Computed values

RbSb2 (No. 12) by GGA-PBE => unit cell volume (12 atoms) 506.5 Å³
CuTlTe2 (I-42d) by PET-MAD-S 1.6 (machine-learned potential) => unit cell volume 501.8 Å³, number of formula units Z 4
HfSiTe4 (No. 36) by vdW-DF-cx => unit cell volume 668.2 Å³, number of formula units Z 4
Y3Sn7 (Cmmm) by r²SCAN+rVV10 => unit cell volume (20 atoms) 513.3 Å³, volume per atom 25.67 Å³